DFT results

Calculations on SnCd2Se3 (I4/mmm) with PET-OMAD-S (machine-learned potential) yield a unit cell volume of 282.8 Å³ and a number of atoms in the cell of 12.
With MACE-MPA-0 (machine-learned potential), we obtain for ordered GaSb0.25As0.75 (P-43m) a unit cell volume (8 atoms) of 201.2 Å³.
Calculations on NbWCo2 (P4/nmm) with r²SCAN yield a unit cell volume (24 atoms) of 337.2 Å³.
With PBEsol, we obtain for V3GaC (Pm-3m) a unit cell volume of 61.09 Å³, a number of formula units Z of 1 and a volume per atom of 12.22 Å³.
With r²SCAN, we obtain for LaIr5 (P6/mmm) a unit cell volume of 106.7 Å³ and a number of formula units Z of 1.
Calculations on K2IBr3 (C2/m) with r²SCAN yield a unit cell volume of 489.2 Å³ and a number of atoms in the cell of 12.
Calculations on RhBO3 (R-3c) with r²SCAN+U yield a unit cell volume (hexagonal axes) of 270.3 Å³ and a number of atoms in the cell of 30.
With PBE, we obtain for Sr3CaSc2Ru2O12 (R3) a unit cell volume (hexagonal axes, 60 atoms) of 769.9 Å³.
Calculations on TiClF3 (I4mm) with rev-vdW-DF2 yield a unit cell volume (10 atoms) of 176.3 Å³ and a volume per atom of 17.63 Å³.
With optB86b-vdW, we obtain for (HF)4(NF3) (P1) a unit cell volume (12 atoms) of 142.7 Å³.
Calculations on MgCdCu4O6 (Pmm2) with AM05 yield a unit cell volume of 130.3 Å³ and a number of formula units Z of 1.
Calculations on Hf2VTe2 (I4/mmm) with r²SCAN+rVV10 yield a unit cell volume (10 atoms) of 234.7 Å³ and a volume per atom of 23.47 Å³.
With r²SCAN, we obtain for InGaAlP3 (P3m1) a unit cell volume (6 atoms) of 133.2 Å³.
With PBEsol, we obtain for Nb7Cu (I4/mmm) a unit cell volume of 269.6 Å³, a number of atoms in the cell of 16 and a volume per atom of 16.85 Å³.
Calculations on Sr5Pt2Sn (I4/mcm) with HSE06 yield a unit cell volume of 1058 Å³ and a number of atoms in the cell of 32.
Calculations on HfRuTi2O8 (P422) with PBE yield a unit cell volume of 120.8 Å³ and a number of atoms in the cell of 12.
Calculations on Er2Fe2Ge2C (C2/m) with r²SCAN yield a unit cell volume (14 atoms) of 225.8 Å³.
With PET-MAD-S 1.6 (machine-learned potential), we obtain for Sc3In2N5 (C2/m) a unit cell volume of 236.4 Å³ and a number of formula units Z of 2.
With r²SCAN, we obtain for Ag2XeF6 (Cmce) a unit cell volume of 595.1 Å³, a number of formula units Z of 4 and a volume per atom of 16.53 Å³.
With rVV10, we obtain for MoPtS3Te (P3m1) a unit cell volume (6 atoms) of 127.8 Å³.
Calculations on LuCu2O4 (I41/a) with r²SCAN yield a unit cell volume (Z = 4) of 295.7 Å³.
With r²SCAN, we obtain for ordered Si0.5Ge0.3Sn0.2 (Cm) a unit cell volume (20 atoms) of 467.7 Å³ and a volume per atom of 23.39 Å³.
With r²SCAN+D3(BJ)-ATM, we obtain for AsBi3P2 (Cm) a unit cell volume (12 atoms) of 340.1 Å³ and a volume per atom of 28.34 Å³.
Calculations on BaSr2GaO4F (I4/mcm) with r²SCAN yield a unit cell volume of 545.0 Å³ and a number of formula units Z of 4.
Calculations on Au4Ag5 (I4/mmm) with EAM (force field) yield a unit cell volume (18 atoms) of 303.5 Å³.
Calculations on InAl5As3P3 (P3m1) with PBEsol yield a unit cell volume of 268.9 Å³ and a number of formula units Z of 1.
With PBE, we obtain for ThHO (F-43m) a unit cell volume (Z = 4) of 173.2 Å³ and a volume per atom of 14.43 Å³.
With r²SCAN, we obtain for Cs2PtI4Cl2 (C2/m) a unit cell volume of 717.7 Å³ and a number of atoms in the cell of 18.
Calculations on Co2PtCu (P-3m1) with r²SCAN yield a unit cell volume of 295.0 Å³ and a number of formula units Z of 6.
With PET-OMat-S (machine-learned potential), we obtain for Ni3Cd (I4/mmm) a unit cell volume (Z = 2) of 103.1 Å³.
Calculations on Ca3Mg3Ge2O2 (Fmm2) with HISS yield a unit cell volume of 719.1 Å³ and a number of formula units Z of 4.
With PBEsol, we obtain for HfW4NbC6 (P3m1) a unit cell volume of 128.0 Å³ and a number of atoms in the cell of 12.